| Formula | Space group | System | Method | Remark | Result |
|---|---|---|---|---|---|
| OI-hafnium oxide | - | substitutional Ni impurity at the Hf site (Ni$_\text{Hf}$) | hybrid DFT (HSE06) | - | (-4/-3) thermodynamic transition level above the valence band edge 5.79 eV; (-4/-3) thermodynamic transition level below the conduction band edge 0.17 eV |
| BaAgAs | P63/mmc | Ba vacancy | r2SCAN+rVV10 with HSE06 band edges | - | (-1/0) thermodynamic transition level above the valence band edge 0.01 eV; (-1/0) thermodynamic transition level below the conduction band edge 0.68 eV; (-2/-1) thermodynamic transition level above the valence band edge 0.02 eV; (-2/-1) thermodynamic transition level below the conduction band edge 0.67 eV |
| alpha-bismuth oxide | P2$_1$/c | substitutional C impurity at the O site (C$_\text{O}$), 4e site (0.28, 0.2, 0.21) | r2SCAN with HSE06 band edges | further charges may be stable | (+3/+4) thermodynamic transition level above the valence band edge 1.16 eV; (+3/+4) thermodynamic transition level below the conduction band edge 2.21 eV; (+2/+3) thermodynamic transition level above the valence band edge 1.50 eV; (+2/+3) thermodynamic transition level below the conduction band edge 1.87 eV; (-2/+2) thermodynamic transition level above the valence band edge 1.83 eV; (-2/+2) thermodynamic transition level below the conduction band edge 1.54 eV |
| Sc–O glass (40 at.% Sc and 60 at.% O) | - | Li interstitial defect (Li$_\text{i}$), average over sites | DFT (r2SCAN) | the same calculation in HSE06 failed its lab check; a learned potential made the glass | (0/+1) thermodynamic transition level above the valence band edge 4.04 eV |
| Hf–Si–N–O glass (18.2 at.% Hf, 18.2 at.% Si, 18.2 at.% N and 45.5 at.% O) | - | K interstitial defect (K$_\text{i}$), average over sites | hybrid DFT (HSE06) | this method failed its lab check in oxides; a learned potential made the glass; the carrier often lies away from the defect | (0/+1) thermodynamic transition level above the valence band edge 3.61 eV; (0/+1) thermodynamic transition level below the conduction band edge 0.77 eV |
| LaSb$_3$O$_9$ | Cmcm | La antisite on the Sb site (La$_\text{Sb}$), site 4a: 0 0 0 | r2SCAN with HSE06 band edges | further charges may be stable | (-2/-1) thermodynamic transition level above the valence band edge 1.25 eV; (-2/-1) thermodynamic transition level below the conduction band edge 2.26 eV |
| BABF (BaAl(BO$_3$)F$_2$) | P$\bar{6}$2c | vacancy on the F sublattice (V$_\text{F}$) | r2SCAN with HSE06 band edges | further charges may be stable | (0/+1) thermodynamic transition level above the valence band edge 6.02 eV; (0/+1) thermodynamic transition level below the conduction band edge 2.28 eV; (-1/0) thermodynamic transition level above the valence band edge 6.44 eV; (-1/0) thermodynamic transition level below the conduction band edge 1.86 eV |
| monoclinic ZrO2 | P21/c | Ta on Zr's site next to interstitial H | hybrid DFT (HSE06) | - | (0/+2) thermodynamic transition level above the valence band edge 3.71 eV; (0/+2) thermodynamic transition level below the conduction band edge 1.50 eV; (-1/0) thermodynamic transition level above the valence band edge 4.90 eV; (-1/0) thermodynamic transition level below the conduction band edge 0.31 eV |
| AlGeP | P3m1 | substitutional Se impurity at the P site (Se$_\text{P}$), Wyckoff site 1b, x = 1/3, y = 2/3, z = 0.08 | hybrid DFT (HSE06) | further charges may be stable | (0/+1) thermodynamic transition level above the valence band edge 1.25 eV; (0/+1) thermodynamic transition level below the conduction band edge 0.04 eV |
| ordered Cd$_{0.25}$Zn$_{0.75}$Se | P$\bar{4}$3m | vacancy on the Se sublattice (V$_\text{Se}$) | hybrid DFT (HSE06) | - | (0/+2) thermodynamic transition level above the valence band edge 1.34 eV; (0/+2) thermodynamic transition level below the conduction band edge 0.76 eV |
| zinc-blende GaSb | F-43m | vacancy of Ga next to a vacancy of Sb | DFT (r2SCAN) | - | (-2/0) thermodynamic transition level above the valence band edge 0.22 eV |
| cadmium telluromolybdate (CdMoTeO$_6$) | P$\bar{4}$2$_1$m | Te antisite on the Cd site (Te$_\text{Cd}$) | r2SCAN+rVV10 with HSE06 band edges | further charges may be stable | (+2/+4) thermodynamic transition level above the valence band edge 1.54 eV; (+2/+4) thermodynamic transition level below the conduction band edge 2.79 eV |
| NbLaCa$_2$O$_6$ | R3 | Ca antisite on the La site (Ca$_\text{La}$) | DD-RSH-CAM | further charges may be stable | (-1/+1) thermodynamic transition level above the valence band edge 1.89 eV; (-1/+1) thermodynamic transition level below the conduction band edge 4.79 eV |
| Hf–Si–O glass (16.7 at.% Hf, 16.7 at.% Si and 66.7 at.% O) | - | substitutional vanadium impurity at the Hf site, average over sites | DFT (r2SCAN) | the same calculation in HSE06 failed its lab check; a learned potential made the glass | (0/+1) thermodynamic transition level above the valence band edge 1.49 eV; (-1/0) thermodynamic transition level above the valence band edge 2.67 eV; (-2/-1) thermodynamic transition level above the valence band edge 4.23 eV |
| Bi2Pt2O7 | Fd-3m | interstitial O | DD-RSH-CAM | further charges may be stable | (-2/-1) thermodynamic transition level above the valence band edge 0.53 eV; (-2/-1) thermodynamic transition level below the conduction band edge 1.92 eV |
| InRb$_6$P$_3$S$_{14}$ | C2/c | substitutional F impurity at the S site (F$_\text{S}$), site (0.07, 0.05, 0.35), multiplicity 8, Wyckoff letter f | hybrid DFT (HSE06) | - | (-1/+1) thermodynamic transition level above the valence band edge 2.05 eV; (-1/+1) thermodynamic transition level below the conduction band edge 1.01 eV |